Calculated properties

| Compound | Symmetry | System | Theory | Remark | Result |
|---|---|---|---|---|---|
| marcasite-type FeSe2 | Pnnm, orthorhombic | [001] axis strained uniaxially by +1% | PET-OMat-S (machine-learned potential) | - | energy difference ΔE with respect to the unstrained lattice 1.103 meV/atom; uniaxial stress (tension positive) 2.102 GPa |
| HfSiC2 | P-4m2, tetragonal | biaxially strained by -0.75% in the (001) plane | r2SCAN meta-GGA | - | energy difference ΔE with respect to the unstrained lattice 1.378 meV/atom; average in-plane normal stress (+ tensile, − compressive) -2.226 GPa |
| B2PSb | R3m, rhombohedral | biaxially strained by +2% in the (0001) plane | revPBE+D3(BJ)+SOC | - | energy difference ΔE with respect to the unstrained lattice 11.04 meV/atom; average in-plane normal stress (+ tensile, − compressive) 5.995 GPa |
| bcc Li | - | biaxially strained by +1.6% in the (001) plane | PET-OMAD-S (machine-learned potential) | - | energy difference ΔE with respect to the unstrained lattice 0.099 meV/atom; average in-plane normal stress (+ tensile, − compressive) 0.075 GPa |
| SrHfCO | R3m | -0.8% biaxial strain in the (0001) plane | DFT (PBEsol) | - | energy difference ΔE with respect to the unstrained lattice 1.840 meV/atom; average in-plane normal stress (+ tensile, − compressive) -2.531 GPa |
| HgZnS2 | R3m | +3% biaxial strain in the (0001) plane, other dimensions held | PBE+D3(BJ) | - | energy difference ΔE with respect to the unstrained lattice 15.09 meV/atom; average in-plane normal stress (+ tensile, − compressive) 3.665 GPa |
| Zn2SSe | P-4m2, tetragonal | -3% biaxial strain in (001), no Poisson relaxation | r²SCAN+rVV10 | - | energy difference ΔE with respect to the unstrained lattice 20.57 meV/atom; average in-plane normal stress (+ tensile, − compressive) -5.626 GPa |
| H-phase Ti2AlN | - | +2.4% biaxial strain in (0001), no Poisson relaxation | PET-OMAD-S (machine-learned potential) | - | energy difference ΔE with respect to the unstrained lattice 15.02 meV/atom; average in-plane normal stress (+ tensile, − compressive) 7.492 GPa |
| MgHgSe2 | R3m | +1% biaxial strain in the (10-10) plane | DFT (PBEsol) | - | energy difference ΔE with respect to the unstrained lattice 1.060 meV/atom; average in-plane normal stress (+ tensile, − compressive) 0.602 GPa |
| Mg3Sb2 | P-3m1 | +3% biaxial strain in the (0001) plane | DFT (PBE) | - | energy difference ΔE with respect to the unstrained lattice 13.17 meV/atom; average in-plane normal stress (+ tensile, − compressive) 2.471 GPa |
| L12 ZrIr3 | - | +3% biaxial strain in (001), no Poisson relaxation | PET-OMAD-S (machine-learned potential) | - | energy difference ΔE with respect to the unstrained lattice 47.39 meV/atom; average in-plane normal stress (+ tensile, − compressive) 15.65 GPa |
| orthorhombic SiS2 | - | +2.4% biaxial strain in (100), no Poisson relaxation | PBE+D3(BJ) | - | energy difference ΔE with respect to the unstrained lattice 5.625 meV/atom; average in-plane normal stress (+ tensile, − compressive) 1.735 GPa |
| Ge2N2O | Cmc21, orthorhombic | +2.4% uniaxial deformation along [001], cell otherwise fixed | PET-OMat-S (machine-learned potential) | - | energy difference ΔE with respect to the unstrained lattice 5.878 meV/atom; uniaxial stress (tension positive) 5.403 GPa |
| anti-CdCl2-type Cs2O | R-3m | -1.2% biaxial strain in the (0001) plane | DFT (PBE) | - | energy difference ΔE with respect to the unstrained lattice 0.871 meV/atom; average in-plane normal stress (+ tensile, − compressive) -0.315 GPa |
| Ag | - | biaxially strained by +1.5% in the (001) plane | PBEsol+SOC | doubtful: the k-mesh, or the interpolation on it, may be too coarse | energy difference ΔE with respect to the unstrained lattice 0.057 meV/atom; average in-plane normal stress (+ tensile, − compressive) 0.512 GPa |
| AlAs | - | [110] axis strained uniaxially by +1.5% | DFT-LDA | - | energy difference ΔE with respect to the unstrained lattice 1.670 meV/atom; uniaxial stress (tension positive) 1.591 GPa |